ZrSiO4 (I41/amd)
functional: HSEsol
cell volume V (Z = 4): 256.6 Å³
volume per atom: 10.69 Å³

SrCu2O2 (I41/amd)
functional: hybrid DFT (HSE06)
cell volume V: 296.0 Å³
number of atoms in the cell: 20

LaHBrI (R3m)
functional: r2SCAN+D3(BJ)
cell volume V (hexagonal axes, 12 atoms): 334.0 Å³

Na3FeIn2O6 (C2/m)
functional: r2SCAN+U
cell volume V (Z = 2): 283.2 Å³
volume per atom: 11.80 Å³

Rh9Ir2Cu (P4/mmm)
functional: DFT (r2SCAN)
cell volume V: 163.9 Å³
number of atoms in the cell: 12
volume per atom: 13.66 Å³

Pb3SeTe2 (Immm)
functional: DFT (r2SCAN)
cell volume V (Z = 2): 396.7 Å³

4Hb-TaSe2 (P6_3/mmc)
functional: DFT (LDA)
cell volume V: 245.4 Å³
number of formula units Z: 4

C6H10N4O (P-1)
functional: HSE06+D3
cell volume V (Z = 2): 418.6 Å³
volume per atom: 9.967 Å³

NiPt3O6 (Cmmm)
functional: r2SCAN+U
cell volume V (Z = 2): 223.2 Å³
volume per atom: 11.16 Å³

Ca2ScNbO6 (R-3)
functional: DFT (r2SCAN)
cell volume V (hexagonal axes, 30 atoms): 370.9 Å³

PdCoIn2 (Fm-3m)
functional: DFT (r2SCAN)
cell volume V: 266.7 Å³
number of atoms in the cell: 16
volume per atom: 16.67 Å³

HfZr2N4 (Cmcm)
functional: DFT (r2SCAN)
cell volume V: 340.2 Å³
number of atoms in the cell: 28

HfMo2O8 (C2/c)
functional: r2SCAN+rVV10
cell volume V (Z = 4): 501.2 Å³

LaCo4Ni5Zn4 (I4/mcm)
functional: DFT (r2SCAN)
cell volume V (56 atoms): 738.6 Å³

InNbO4 (P-4m2)
functional: DFT-PBE
cell volume V (6 atoms): 69.55 Å³

CaNi2GeSi (P4/nmm)
functional: rVV10
cell volume V: 161.9 Å³
number of formula units Z: 2

cubic PbF2
functional: rVV10
cell volume V: 213.4 Å³
number of formula units Z: 4
volume per atom: 17.78 Å³

Y2Ni2Ga (Immm)
functional: r2SCAN+rVV10
cell volume V: 181.5 Å³
number of atoms in the cell: 10
volume per atom: 18.15 Å³

orthorhombic perovskite YScO3
functional: hybrid DFT (HSE06)
cell volume V: 243.8 Å³
number of atoms in the cell: 20

GeSiO4 (F222)
functional: DFT-PBE
cell volume V: 736.7 Å³
number of atoms in the cell: 48

Ba2BiBr (C2/m)
functional: DFT-PBEsol
cell volume V (Z = 2): 330.2 Å³
volume per atom: 41.27 Å³

Co2Pd2Si (Cmmm)
functional: DFT-PBEsol
cell volume V (Z = 2): 132.0 Å³

SnSTe (F-43m)
functional: HISS
cell volume V (48 atoms): 1375 Å³

Mn3Zn2Tl (P4/mmm)
functional: DFT-PBE
cell volume V (Z = 1): 95.13 Å³